We ran r²SCAN on rhombohedral BaMgS2O8 (space group R-3) ((10-10) biaxial strain, ε = -1.2%) and found that its lowest Γ-point phonon frequency excluding acoustic modes (imaginary reported as negative) is 101.9 cm-1, its average electronic part of the relative permittivity is 2.657 and its zero-frequency electronic refractive index (directional average) is 1.630. When hexagonal TaCoRh (space group P6_3/mmc) is calculated with r²SCAN, the G is 103 GPa, the elastic modulus (E) is 271 GPa, the Poisson's ratio is 0.32, the mass density is 13.8 g/cm^3, the bulk modulus of elasticity is 250 GPa and the AU is 0.70. When Sc4Pd3Ge (space group R-3m) is calculated with r²SCAN, the G is 32.2 GPa, the elastic modulus (E) is 88.1 GPa, the Poisson's ratio is 0.37, the mass density is 6.56 g/cm^3, the bulk modulus of elasticity is 112 GPa and the AU is 0.58. When the TiVSe4 homobilayer is calculated with r²SCAN+rVV10, the interlayer normal stiffness is 65.5 GPa/nm, the ks is 23.6 GPa/nm and the van der Waals gap (nucleus to nucleus) is 3.044 Å.